First-principles data

[rev-vdW-DF2] BaCaO20 in I4/mmm: cell volume = 673.6 Å³, number of formula units Z = 2